{"formula": "Nb2CrMn", "sg": "Fm-3m", "xc": "DFT (r2SCAN)", "G [GPa]": 74.7, "modulus of elasticity [GPa]": 200, "Poisson's coefficient ν": 0.34, "mass density [g/cm³]": 8.36, "B [GPa]": 202, "universal anisotropic index": 1.2}
{"formula": "Pt2Ta9S6", "sg": "P-62m", "xc": "DFT (r2SCAN)", "G [GPa]": 53.5, "modulus of elasticity [GPa]": 143, "Poisson's coefficient ν": 0.33, "mass density [g/cm³]": 11.5, "B [GPa]": 142, "universal anisotropic index": 0.34}
{"formula": "Cu2ZnSiTeSe3", "sg": "Cm", "xc": "DFT (r2SCAN)", "G [GPa]": 30.2, "modulus of elasticity [GPa]": 78.7, "Poisson's coefficient ν": 0.30, "mass density [g/cm³]": 5.42, "B [GPa]": 66.9, "universal anisotropic index": 0.76}
{"formula": "CaMg5In2", "sg": "Immm", "xc": "DFT (r2SCAN)", "G [GPa]": 21.5, "modulus of elasticity [GPa]": 54.4, "Poisson's coefficient ν": 0.27, "mass density [g/cm³]": 3.31, "B [GPa]": 36.6, "universal anisotropic index": 2.3}
{"formula": "C26H22CuN4O10", "sg": "P-1", "xc": "r2SCAN+rVV10", "G [GPa]": 5.6, "modulus of elasticity [GPa]": 14.8, "Poisson's coefficient ν": 0.32, "mass density [g/cm³]": 1.68, "B [GPa]": 12.0, "universal anisotropic index": 4.2}
{"formula": "YPdZn", "sg": "Pnma", "xc": "DFT (r2SCAN)", "G [GPa]": 24.2, "modulus of elasticity [GPa]": 67.0, "Poisson's coefficient ν": 0.39, "mass density [g/cm³]": 7.44, "B [GPa]": 96.8, "universal anisotropic index": 2.5}
{"formula": "Ta3NbGe2C2", "sg": "P3m1", "xc": "DFT (r2SCAN)", "G [GPa]": 112, "modulus of elasticity [GPa]": 288, "Poisson's coefficient ν": 0.28, "mass density [g/cm³]": 11.8, "B [GPa]": 220, "universal anisotropic index": 1.0}
{"formula": "Nb4GeB2As", "sg": "P-6m2", "xc": "DFT (r2SCAN)", "G [GPa]": 112, "modulus of elasticity [GPa]": 280, "Poisson's coefficient ν": 0.26, "mass density [g/cm³]": 7.53, "B [GPa]": 191, "universal anisotropic index": 0.73}